DFT results

1. C14 Laves phase TaCo2, substitutional arsenic on the cobalt site (site 2 of 2), 1/24 substitution: r2SCAN electronic density of states near the Fermi level (within about 0.4 eV) 1.167 states/eV per atom, DOS spin polarization near EF -16.82 %, total spin magnetic moment of the cell 37.87 μB, highest spin moment of any atom 1.701 μB